Computed values

Compound	Symmetry	Theory	Result
Hg3BeSe4	I-42m	r2SCAN+rVV10	cell volume 405.3 Å³; number of atoms in the cell 16
Ca2Mg	Fddd	r²SCAN	volume of the unit cell 1757 Å³; number of formula units Z 16
NaAsTi2O6	C2/m	r²SCAN	unit cell volume (Z = 2) 266.9 Å³; volume per atom 13.35 Å³
rock-salt LaSe	Fm-3m	GGA-PBEsol	volume of the unit cell 218.2 Å³; number of formula units Z 4